Computed values

At the r²SCAN+rVV10 level, tetragonal SSn (space group #83) shows an avg. Bader charge (Sn) of 0.99 e and an avg. Bader charge (S) of -0.99 e.
At the DFT-r2SCAN level, monoclinic Hf₅S₈ (space group #12) shows a minimum hafnium–sulfur bond distance d_min of 2.51 Å.
According to r²SCAN+rVV10, C7H6ClNO5 (space group P21) has a VB1–VB2 splitting of 0.00 eV.
According to DFT-r2SCAN, NiIr2Zn (space group C2/m) has a net magnetic moment μ of 0.32 Bohr magnetons per atom.
At the DFT-r2SCAN level, CaLaGa3S7 (space group P21) shows a static relative permittivity of 12.4.
According to DFT-r2SCAN, Rh3CuB2 (space group C2/m) has an occupation n_4d per Rh atom of 8.2, a barycentre of the filled part of the Rh 4d band referenced to the Fermi energy of -3.15 eV, an occupation n_3d per Cu atom of 9.7, a barycentre of the filled part of the Cu 3d band referenced to the Fermi energy of -2.55 eV, an occupation n_2p per B atom of 2.3 and a barycentre of the filled part of the B 2p band referenced to the Fermi energy of -5.22 eV.
According to PET-MAD-S 1.6 (machine-learned potential), tetragonal GeHfV (space group #129) has a volume per atom of 16.5 Å³/atom.
At the HSE06, on the structure from r²SCAN+rVV10 level, monoclinic Ge₂S₂Se (space group #9) shows a high-frequency dielectric constant (HSE06) of 5.81.